[r2SCAN] BiVO4 [P3_121]: cell volume V = 290.9 Å³, number of formula units Z = 3
[r2SCAN] Mn3Co [P4/mmm]: cell volume V = 52.32 Å³, number of atoms in the cell = 4, volume per atom = 13.08 Å³
[HSE06] Ba2CaMgCd2Bi2As2 [Cm]: cell volume V (20 atoms) = 613.0 Å³
[HSE06] Ga2Al2BN5 [R3m]: cell volume V (hexagonal axes, Z = 3) = 297.1 Å³
[PBEsol] MgZn4STe4 [I-4m2]: cell volume V = 540.1 Å³, number of formula units Z = 2
[r2SCAN] CsFeHfTe4 [Cm]: cell volume V = 527.4 Å³, number of atoms in the cell = 14
[r2SCAN] BaMoS3 [P-1]: cell volume V (Z = 16) = 1940 Å³, volume per atom = 24.25 Å³
[r2SCAN] Sc5AsSe5 [C2/m]: cell volume V (Z = 2) = 482.5 Å³, volume per atom = 21.93 Å³